{"compound": "In5Al2As4P3", "space_group": "R3m", "method": "PET-MAD-S 1.6 (machine-learned potential)", "conventional cell volume (hexagonal axes) [Å³]": 1077, "number of formula units Z": 3}
{"compound": "Li5AgO4", "space_group": "I-4", "method": "r2SCANh", "volume of the conventional unit cell (Z = 2) [Å³]": 190.2}
{"compound": "BaCuSO", "space_group": "Pmmm", "method": "MACE-MPA-0 (machine-learned potential)", "unit cell volume [Å³]": 82.83, "number of formula units Z": 1, "volume per atom [Å³]": 20.71}
{"compound": "InAlSb2", "space_group": "R3m", "method": "HSE06", "volume of the unit cell (hexagonal axes) [Å³]": 770.9, "number of formula units Z": 6}
{"compound": "RbLiSiF6", "space_group": "P312", "method": "r²SCAN", "cell volume V (Z = 1) [Å³]": 131.0}
{"compound": "Cs2ZrF6 (cesium hexafluorozirconate)", "space_group": "Fm-3m", "method": "r²SCAN", "volume of the conventional unit cell [Å³]": 788.4, "number of formula units Z": 4}
{"compound": "Pb2SeTe", "space_group": "R-3m", "method": "PBE", "volume of the conventional unit cell (hexagonal axes) [Å³]": 389.4, "number of formula units Z": 3, "volume per atom [Å³]": 32.45}
{"compound": "KNaMg2H6", "space_group": "P-31m", "method": "HSE06", "volume of the unit cell [Å³]": 154.9, "number of formula units Z": 1}
{"compound": "Al2InGa3N6", "space_group": "C2/m", "method": "PBE", "cell volume V [Å³]": 237.7, "number of formula units Z": 2, "volume per atom [Å³]": 9.903}
{"compound": "CdZn3STe3", "space_group": "R3m", "method": "r²SCAN", "conventional cell volume (hexagonal axes) [Å³]": 663.7, "number of formula units Z": 3, "volume per atom [Å³]": 27.66}
{"compound": "TiNi4Pt", "space_group": "F-43m", "method": "EAM (force field)", "conventional cell volume (Z = 4) [Å³]": 295.0}
{"compound": "PdB", "space_group": "P-3m1", "method": "PET-OMAD-S (machine-learned potential)", "conventional cell volume (4 atoms) [Å³]": 43.30}